Calculated properties

* Hg2OCl (space group C2/c): r²SCAN+rVV10 layer spacing in the crystal 3.29 Å, shortest contact between layers 2.94 Å
* KC4O3SF9 (space group P-1): r²SCAN+rVV10 layer spacing in the crystal 16.52 Å, shortest contact between layers 2.83 Å
* Ta6TeSe2 (space group C2/m): r²SCAN+rVV10 layer spacing in the crystal 10.48 Å, shortest contact between layers 3.69 Å